Calculated properties

formula  symmetry  functional  real part of the dielectric function at 633 nm  imaginary part of the dielectric function at 633 nm
CoGdC  P4<sub>2</sub>/mmc, tetragonal  r²SCAN  3.6  18
Cu<sub>2</sub>MgY<sub>2</sub>  P4/mbm, tetragonal  r²SCAN  -4.4  12
RhNiCoV  Pmmm, orthorhombic  r²SCAN  -4.1  53
Al<sub>2</sub>ZnNi<sub>4</sub>Y  R-3m, rhombohedral  r²SCAN  -8.6  14
ordered Hf<sub>0.25</sub>Zr<sub>0.75</sub>Al<sub>2</sub>  P3m1, trigonal  r²SCAN  4.6  25
Al<sub>4</sub>Au<sub>3</sub>CuCa<sub>2</sub>  P-4m2, tetragonal  r²SCAN  -13  13
BiInCa<sub>4</sub>  P4/mmm, tetragonal  r²SCAN  7.3  9.0
LaMg2AuIn  I4mm  r²SCAN  -8.3  15
Al<sub>3</sub>Rh<sub>2</sub>Sr  Cmcm, orthorhombic  r²SCAN  -7.4  12
Ru<sub>3</sub>Pu<sub>5</sub>  I4/mcm, tetragonal  r²SCAN  -2.4  31
CaAs<sub>2</sub>P  P-1, triclinic  r²SCAN  15  7.5
Ga<sub>2</sub>RhMgBa  P4/mmm, tetragonal  r²SCAN  9.4  16